Calculated properties

TiNi2Ga2 (space group I4/mmm, no. 139)
functional: GGA-PBE
unit cell volume (10 atoms): 139.1 Å³

EuC2 (space group C2/c, no. 15)
functional: r²SCAN
unit-cell volume: 202.9 Å³
number of atoms in the cell: 12

CuAlCOCl4 (space group P-1, no. 2)
functional: DFT-LDA
unit cell volume: 337.3 Å³
number of atoms in the cell: 16

HgCu5 (space group P-62m)
functional: BEEF-vdW
unit cell volume (Z = 1): 84.77 Å³

HfMn3CuZn (space group R3m, no. 160)
functional: GGA-PBEsol
unit cell volume (hexagonal axes, Z = 3): 229.3 Å³

NdGa2Sb (space group P4/mmm)
functional: r²SCAN
volume of the unit cell: 92.05 Å³
number of formula units Z: 1

Lu2Sn2O7 (space group Fd-3m)
functional: r²SCAN
cell volume: 1093 Å³
number of atoms in the cell: 88

Pb2H2O2ClBr (space group P3m1, no. 156)
functional: HSE
unit cell volume (Z = 1): 158.0 Å³